Simulation summary

Calculations on EuMnSi (P63/mmc) with r2SCAN yield a density of 5.81 g/cm³, an energy above competing phases of 131 meV/atom, a cohesive energy of 3.74 eV/atom and a states at Fermi level of 0.37 per eV per atom.
With r²SCAN+rVV10, we obtain for Rb3BP2 (C2/c) a density of 2.85 g/cm³, an energy above competing phases of 59 meV/atom and a cohesive energy of 3.13 eV/atom.